Simulation summary

1. LiRuAl2 [Fm-3m]: r2SCAN total magnetic moment 0.00 μB/formula unit
2. CdHgMg2S4 [I-4, No. 82]: r2SCAN+rVV10 total magnetic moment 0.00 μB/formula unit
3. TaSeS [P3m1]: rev-vdW-DF2 total magnetic moment 0.00 μB/formula unit
4. CsBO3H2 [Cmm2, No. 35]: r2SCAN total magnetic moment 0.00 μB/formula unit
5. Ti5Co7 [P-3m1]: r2SCAN total magnetic moment 0.00 μB/formula unit
6. Ti2CrO5 [P-1, No. 2]: r2SCAN+U total magnetic moment 0.00 μB/formula unit
7. Fe6LiGe4 [R-3m, No. 166]: r2SCAN total magnetic moment 0.00 μB/formula unit
8. Cr3Ta2C2 [I4/mmm, No. 139]: r2SCAN total magnetic moment 2.64 μB/formula unit
9. Ni2CrMo [P4/mmm, No. 123]: r2SCAN total magnetic moment 1.61 μB/formula unit
10. AgIn3Sb2Te2 [C2]: r2SCAN+rVV10 total magnetic moment 0.00 μB/formula unit
11. UIr2Ge2 [P4/nmm]: r2SCAN total magnetic moment 0.00 μB/formula unit
12. Ni4ZrLu [F-43m, No. 216]: r2SCAN total magnetic moment 0.00 μB/formula unit
13. W2ScCsO8 [P-3m1, No. 164]: r2SCAN total magnetic moment 0.00 μB/formula unit
14. Ti2HfN4 [Pnma, No. 62]: r2SCAN total magnetic moment 0.00 μB/formula unit
15. UPbO2F6 [R-3, No. 148]: r2SCAN total magnetic moment 0.00 μB/formula unit
16. V7FeAg7BaF48 [C2/m, No. 12]: r2SCANh (remark: the magnetic order is undecided) total magnetic moment 4.00 μB/formula unit
17. CdV2Br6 [C2/m, No. 12]: HSE12 (remark: not the ground state) total magnetic moment 6.00 μB/formula unit
18. Cs2Te [Fm-3m]: r2SCAN total magnetic moment 0.00 μB/formula unit
19. VMnAs2 [P-3m1, No. 164]: PBE (remark: other calculations of this phase find no net moment) total magnetic moment 3.46 μB/formula unit
20. NaV2O4 [Fd-3m]: r2SCAN (remark: another spin order may be lower) total magnetic moment 3.00 μB/formula unit
21. AmCu3Ba2O6 [P4/mmm, No. 123]: r2SCAN total magnetic moment 0.00 μB/formula unit
22. C2N2S3 [Pnma, No. 62]: r2SCAN+rVV10 total magnetic moment 0.00 μB/formula unit
23. MgSr3Ge2O8 [P-3m1, No. 164]: r2SCAN total magnetic moment 0.00 μB/formula unit
24. AlZnFe2 [P4/mmm, No. 123]: r2SCAN total magnetic moment 0.00 μB/formula unit
25. GaInZn3O6 [R3m, No. 160]: r2SCAN total magnetic moment 0.00 μB/formula unit
26. Tl13Na4Rb6 [Im-3, No. 204]: r2SCAN+rVV10 total magnetic moment 0.00 μB/formula unit
27. AlGa2Se3 [P-3c1, No. 165]: r2SCAN total magnetic moment 0.00 μB/formula unit
28. VHf2N3 [P2/m, No. 10]: TPSS (remark: another spin order may be lower) total magnetic moment 1.68 μB/formula unit
29. K2UBr6 [Fm-3m]: r2SCAN (remark: another spin order may be lower) total magnetic moment 2.00 μB/formula unit
30. Ir3PrB2 [P6/mmm, No. 191]: r2SCAN (remark: 4f moments left out) total magnetic moment 0.00 μB/formula unit
31. MgBeGeSe4 [I-4]: r2SCAN+rVV10 total magnetic moment 0.00 μB/formula unit
32. Co7Zr [P-6m2, No. 187]: PBEsol+SOC (remark: another spin order may be lower) total magnetic moment 8.39 μB/formula unit